Y2Cu7Al [P-4m2] by r²SCAN -> energy above the ground-state hull 82 meV/atom, cohesive energy per atom 4.11 eV/atom, Fermi-level density of states 0.50 per eV per atom, bare linear specific-heat coefficient γb 11.8 mJ/(mol K²), mass per unit volume 6.77 g/cm³
Ni6Ir2Ge [P-1] by r²SCAN -> energy above the ground-state hull 62 meV/atom, cohesive energy per atom 5.17 eV/atom, Fermi-level density of states 1.06 per eV per atom, bare linear specific-heat coefficient γb 22.41 mJ/(mol K²), mass per unit volume 12.71 g/cm³, formation energy with SOC -0.062 eV/atom
RhPt2Ga2 [P-3m1] by r²SCAN -> energy above the ground-state hull 32 meV/atom, cohesive energy per atom 5.10 eV/atom, Fermi-level density of states 0.19 per eV per atom, bare linear specific-heat coefficient γb 2.25 mJ/(mol K²), mass per unit volume 13.63 g/cm³, formation energy with SOC -0.577 eV/atom
EuGe2-type CaSi2 [P-3m1] by r²SCAN -> energy above the ground-state hull 20 meV/atom, cohesive energy per atom 4.22 eV/atom, Fermi-level density of states 0.16 per eV per atom, bare linear specific-heat coefficient γb 1.11 mJ/(mol K²), mass per unit volume 2.49 g/cm³ [observed: CaSi2 (C12, R-3m): density 2.5 g/cm³]
Ca2CuAg [P2_1/m] by r²SCAN -> energy above the ground-state hull 19 meV/atom, cohesive energy per atom 2.92 eV/atom, Fermi-level density of states 0.57 per eV per atom, bare linear specific-heat coefficient γb 5.36 mJ/(mol K²), mass per unit volume 4.13 g/cm³
Rh3Ga [Imm2] by r²SCAN -> energy above the ground-state hull 68 meV/atom, cohesive energy per atom 5.09 eV/atom, Fermi-level density of states 0.97 per eV per atom, bare linear specific-heat coefficient γb 9.12 mJ/(mol K²), mass per unit volume 11.42 g/cm³
YMnGa4 [Pmma] by r²SCAN -> energy above the ground-state hull 100 meV/atom, cohesive energy per atom 3.50 eV/atom, Fermi-level density of states 0.35 per eV per atom, bare linear specific-heat coefficient γb 4.98 mJ/(mol K²), mass per unit volume 6.63 g/cm³
PdPuOTe2 [P4/nmm] by r²SCAN -> energy above the ground-state hull 3 meV/atom, cohesive energy per atom 4.57 eV/atom, Fermi-level density of states 0.94 per eV per atom, bare linear specific-heat coefficient γb 11.00 mJ/(mol K²), mass per unit volume 9.30 g/cm³, formation energy with SOC -1.629 eV/atom
Fe5CoPt2 [I4/mmm] by r²SCAN -> energy above the ground-state hull 55 meV/atom, cohesive energy per atom 5.12 eV/atom, Fermi-level density of states 0.59 per eV per atom, bare linear specific-heat coefficient γb 11.12 mJ/(mol K²), mass per unit volume 11.63 g/cm³, formation energy with SOC -0.188 eV/atom
PaSc3Tc3 [R3m] by r²SCAN -> energy above the ground-state hull 0.0 meV/atom, cohesive energy per atom 5.67 eV/atom, Fermi-level density of states 0.87 per eV per atom, bare linear specific-heat coefficient γb 14.28 mJ/(mol K²), mass per unit volume 8.15 g/cm³, formation energy with SOC -0.343 eV/atom
Ag3HgCl6 [P2_1/c] by r2SCAN+rVV10 -> energy above the ground-state hull 41 meV/atom, cohesive energy per atom 2.49 eV/atom, Fermi-level density of states 0.55 per eV per atom, bare linear specific-heat coefficient γb 13.0 mJ/(mol K²), mass per unit volume 5.37 g/cm³, formation energy with SOC -0.670 eV/atom
YFeGe2 [P2_1/m] by r²SCAN -> energy above the ground-state hull 81 meV/atom, cohesive energy per atom 4.61 eV/atom, Fermi-level density of states 0.49 per eV per atom, bare linear specific-heat coefficient γb 4.60 mJ/(mol K²), mass per unit volume 6.59 g/cm³